Computed values

Task: estimate the PET-MAD, harmonic (on a structure that the potential relaxed and DFT didn't) result for Li2PdCuH6 in Fm-3m.
Answer: edge ratio ν_high/ν_low of the lowest-lying vibrational band gap predicted by an ML potential (1 for a gapless spectrum) 1.08, MLIP zero-point energy E_ZPE 116.4 meV per atom, S_vib (298 K, MLIP) 160 J/(mol K) and harmonic vibrational heat capacity at T = 298 K using a machine-learning force field (MLFF) 146 J/(mol K)

Task: estimate the PBEsol, harmonic, at constant volume result for rhombohedral Ba1 Ho1 Ni2 O6 in R3, no. 146.
Answer: harmonic Cv(298 K) from PBEsol 207 J/(mol K)

Task: estimate the LDA result for LaSc3As4 in Pm-3m.
Answer: linear CTE α_avg (300 K) 11.09 ×10⁻⁶ K⁻¹, macroscopic Grüneisen parameter at room temperature 1.597, heat capacity Cp at room temperature 191.36 J/(mol K) and entropy at 298.15 K 260.96 J/(mol K)

Q: What does PBEsol, quasi-harmonic to first order, at constant pressure give for MoAsP in Cmc21?
A: The Cp at room temperature (PBEsol) is 66.6 J/(mol K).

Q: What does GGA-PBEsol give for cubic ordered YSb0.25P0.75 in Pm-3m, no. 221?
A: The linear CTE α_avg (300 K) is 10.07 ×10⁻⁶ K⁻¹, the macroscopic Grüneisen parameter at room temperature is 1.530, the heat capacity Cp at room temperature is 47.12 J/(mol K) and the entropy at 298.15 K is 62.06 J/(mol K).

Q: What does PET-OMAD-S (machine-learned potential) give for Heusler YCu2In?
A: The lowest zone-centre optic mode frequency (negative when imaginary) is 107.8 cm^-1, the linear CTE α_avg (300 K) is 17.36 ×10⁻⁶ K⁻¹, the macroscopic Grüneisen parameter at room temperature is 2.051, the heat capacity Cp at room temperature is 99.64 J/(mol K) and the entropy at 298.15 K is 160.96 J/(mol K).

Task: estimate the PET-OMAD-S (machine-learned potential) result for antifluorite Na2Se in Fm-3m.
Answer: linear CTE α_avg (300 K) 31.20 ×10⁻⁶ K⁻¹, macroscopic Grüneisen parameter at room temperature 1.448, heat capacity Cp at room temperature 74.94 J/(mol K) and entropy at 298.15 K 113.34 J/(mol K)

Task: estimate the r2SCAN, harmonic, at constant volume result for cubic Hf1 Si31 in I-43m, no. 217.
Answer: constant-volume heat capacity at 298 K (r2SCAN, harmonic approximation) 640 J/(mol K)

Q: What does GGA-PBEsol give for trigonal Cd2 Sb2 Sr1 in P-3m1, no. 164?
A: The lowest zone-centre optic mode frequency (negative when imaginary) is 42.45 cm^-1, the linear CTE α_avg (300 K) is 14.19 ×10⁻⁶ K⁻¹, the macroscopic Grüneisen parameter at room temperature is 1.321, the heat capacity Cp at room temperature is 124.35 J/(mol K) and the entropy at 298.15 K is 239.75 J/(mol K).

Task: estimate the r2SCAN+rVV10, harmonic result for Ba2PI in R-3m.
Answer: r²SCAN-calculated S_vib at 298 K 184.8 J/(mol K), lowest wavenumber of the cell-doubling phonons calculated with r2SCAN (negative if imaginary) 34 cm^-1, r2SCAN wavenumber of the highest optical mode at Γ excluding the non-analytical term 211 cm^-1, average phonon frequency (r2SCAN) 104 cm^-1, zero-point energy EZP from r2SCAN phonons 19.4 meV per atom and upper-to-lower edge frequency ratio of the lowest phonon band gap (r2SCAN, 1 if no gap) 1.25

Q: What does PET-OMAD-S (machine-learned potential) give for cubic ordered RbI0.25Cl0.75 in Pm-3m, no. 221?
A: The linear CTE α_avg (300 K) is 44.90 ×10⁻⁶ K⁻¹, the macroscopic Grüneisen parameter at room temperature is 1.807, the heat capacity Cp at room temperature is 52.88 J/(mol K) and the entropy at 298.15 K is 106.36 J/(mol K).

Q: What does a learned potential, harmonic, at constant volume, on a structure that the potential relaxed and DFT didn't give for rhombohedral H3 V2 Zr1 in R-3m, no. 166 (element: H)?
A: The harmonic vibrational heat capacity at T = 298 K using a machine-learning force field (MLFF) is 75.6 J/(mol K).

Q: What does a learned potential, harmonic, at constant volume, on a structure that the potential relaxed and DFT didn't give for cubic titanium cobalt antimonide (TiCoSb) in F-43m, no. 216 (element: Sb, at: X)?
A: The harmonic vibrational heat capacity at T = 298 K using a machine-learning force field (MLFF) is 68.1 J/(mol K).

Task: estimate the GGA-PBEsol result for half-Heusler ScNiSb.
Answer: lowest zone-centre optic mode frequency (negative when imaginary) 204.4 cm^-1, linear CTE α_avg (300 K) 9.732 ×10⁻⁶ K⁻¹, macroscopic Grüneisen parameter at room temperature 1.596, heat capacity Cp at room temperature 70.65 J/(mol K) and entropy at 298.15 K 89.85 J/(mol K)

Q: What does PBEsol, quasi-harmonic to first order, at constant pressure, with the electrons' part, if any give for NaTlSe2 in I4/mcm?
A: The Cp at room temperature (PBEsol) is 102.8 J/(mol K).

Task: estimate the PET-OMAD-S (machine-learned potential) result for trigonal ordered In0.5Al0.5P0.5Sb0.5 in P3m1, no. 156.
Answer: entropy at 298.15 K 66.90 J/(mol K)